Within DFT-r2SCAN, orthorhombic Ca₂Pd₂Ge₃ (Cmcm, orthorhombic) is found to have a ρλ product along the least favorable axis of 49.5 ×10⁻¹⁶ Ω m². trigonal RhPBr₂ (P3m1, trigonal) was studied in r²SCAN+D3, where its sliding energy barrier equals 0.75 meV Å⁻² and its sliding barrier ΔE_slide (larger value if there are two inequivalent gaps) equals 0.75 meV Å⁻².